Calculations on skutterudite Rh2Ge3Se3 with perturbation theory (r²SCAN) yield an electronic relative permittivity ε_el provided to AMSET of 16.0. Calculations on Na3AlP2 (Ibam) with perturbation theory (r²SCAN) yield an electronic relative permittivity ε_el provided to AMSET of 5.7. Calculations on ZrOTe (P4/nmm) with perturbation theory (r²SCAN) yield an electronic relative permittivity ε_el provided to AMSET of 10.6. Calculations on AgCu2TaTe4 (P-42m) (temperature: 600, bands: hse06, carriers: electrons, doping: 19) with perturbation theory (r²SCAN) yield an electronic relative permittivity ε_el provided to AMSET of 7.7. With perturbation theory (r²SCAN), we obtain for Mg3Sb2 (P213) (temperature: 300, bands: hse06, carriers: electrons, doping: 19) an electronic relative permittivity ε_el provided to AMSET of 9.2. Calculations on SrGeSe2 (Pmc2_1) with perturbation theory (r²SCAN) yield an electronic relative permittivity ε_el provided to AMSET of 9.4. Calculations on Cu2Ta4O11 (C2/c) with perturbation theory (r²SCAN) yield an electronic relative permittivity ε_el provided to AMSET of 5.9. Calculations on magnesium ditelluride (Pbca) (temperature: 600, bands: hse06, carriers: holes, doping: 19) with perturbation theory (r²SCAN) yield an electronic relative permittivity ε_el provided to AMSET of 8.7. Calculations on NaZn2InTe4 (I-42m) with perturbation theory (r²SCAN) yield an electronic relative permittivity ε_el provided to AMSET of 7.1. Calculations on ordered Hg0.5Zn0.5Te (P-4m2) with perturbation theory (r²SCAN) yield an electronic relative permittivity ε_el provided to AMSET of 10.6. Calculations on Ag2Ga2Se3S (C2) with perturbation theory (r²SCAN) yield an electronic relative permittivity ε_el provided to AMSET of 7.3. Calculations on Au2SbAsTe2 (Cc) (temperature: 600, bands: hse06, carriers: electrons, doping: 19) with perturbation theory (r²SCAN) yield an electronic relative permittivity ε_el provided to AMSET of 32.2. Calculations on LaOSe (Cmce) (temperature: 900, bands: hse06, carriers: electrons, doping: 19) with perturbation theory (r²SCAN) yield an electronic relative permittivity ε_el provided to AMSET of 6.6.